In5N2P3 (Cm), neutral In vacancy (site 2 of 5), 30-atom cell, from the pure elements by PBEsol+D3(BJ) (remark: doubtful: it includes the strain energy of another functional's geometry) -> E_form 2.68 eV
SrCa₂MgF₈ (P2/m) by DFT (r2SCAN) -> ε_∞ 2.17, ε_ionic 9.37, refractive index n 1.47, birefringence 0.006, sub-bandgap reflectance 0.036, electronic polarizability 10.7 Å³ per formula unit